When the 121Sb Mössbauer spectrum of Cu3Sb(PO4)4 [Pm] is calculated with DFT (r2SCAN), the isomer shift against InSb (Sb) is 8.14 mm/s, the quadrupole coupling (Sb) is -5.38 mm/s, the field gradient Vzz (Sb) is 12.3 ×10²¹ V/m² and the field gradient's asymmetry (Sb) is 0.25. We ran DFT (r2SCAN) on the 121Sb Mössbauer spectrum of Y6Mg23Sb [Fm-3m] and found that its isomer shift against InSb (Sb) is 1.17 mm/s and its quadrupole coupling (Sb) is 0.00 mm/s. We ran r²SCAN+rVV10 on the 121Sb Mössbauer spectrum of SbN2H6F5 [Pnma] and found that its isomer shift against InSb (Sb) is -6.62 mm/s, its quadrupole coupling (Sb) is 14.88 mm/s, its field gradient Vzz (Sb) is -33.9 ×10²¹ V/m² and its field gradient's asymmetry (Sb) is 0.10. When the 121Sb Mössbauer spectrum of Ni7SbAs2 [I4/mmm] is calculated with DFT (r2SCAN), the isomer shift against InSb (Sb) is 3.50 mm/s, the quadrupole coupling (Sb) is 1.39 mm/s, the field gradient Vzz (Sb) is -3.16 ×10²¹ V/m² and the field gradient's asymmetry (Sb) is 0.00. When Sb-121 Mossbauer data on CsTlSb [P-1] is calculated with r²SCAN+rVV10, the isomer shift against InSb (Sb) is -0.74 mm/s, the quadrupole coupling (Sb) is -12.74 mm/s, the field gradient Vzz (Sb) is 29.0 ×10²¹ V/m² and the field gradient's asymmetry (Sb) is 0.64. When Sb-121 Mossbauer data on Ir2SnSb [Pmc21] is calculated with DFT (r2SCAN), the isomer shift against InSb (Sb) is 2.01 mm/s, the quadrupole coupling (Sb) is 3.95 mm/s, the field gradient Vzz (Sb) is -9.01 ×10²¹ V/m² and the field gradient's asymmetry (Sb) is 0.79.